Calculated properties

At the PBEsol level, Nb$_{2}$MoRu$_{9}$ (P4/mmm) shows a volume of the conventional unit cell (Z = 1) of 171.0 Å³.
At the PET-OMAD-S (machine-learned potential) level, n = 2 Ruddlesden–Popper Sr$_{3}$Ti$_{2}$O$_{7}$ shows a volume of the conventional unit cell (Z = 2) of 305.0 Å³ and a volume per atom of 12.71 Å³.
At the MACE-MPA-0 (machine-learned potential) level, CuCdSeSO₈ (Cm, No. 8) shows a volume of the conventional unit cell of 323.4 Å³ and a number of formula units Z of 2.
At the r2SCAN level, HfPt2Cu (I4/mmm) shows a volume of the conventional unit cell of 123.6 Å³ and a number of atoms in the cell of 8.
According to r2SCAN, MnTi$_{3}$O$_{6}$ (R-3) has a volume of the conventional unit cell (hexagonal axes) of 633.0 Å³, a number of formula units Z of 6 and a volume per atom of 10.55 Å³.
At the r2SCAN level, LiRh$_{2}$Zn (Fm-3m) shows a volume of the conventional unit cell of 205.3 Å³ and a number of atoms in the cell of 16.
According to r2SCAN, Cu2IBr (P3m1) has a volume of the conventional unit cell of 101.1 Å³, a number of atoms in the cell of 4 and a volume per atom of 25.28 Å³.
At the SOGGA level, Sn$_{5}$Te (C2/m) shows a volume of the conventional unit cell of 311.4 Å³, a number of formula units Z of 2 and a volume per atom of 25.95 Å³.